Simulation summary

monoclinic Mg3Zn3S2Se4 (space group #8); r²SCAN; unit-cell volume 559.9 Å³; number of atoms in the cell 24
hexagonal Li2MgPb (space group #194); PET-OMat-S (machine-learned potential); unit-cell volume 181.6 Å³; number of atoms in the cell 8